DFT results

W2Si [P-31m] was studied in DFT-PBEsol, where its density of states within about 0.2 eV of the Fermi level equals 0.408 states/eV per atom.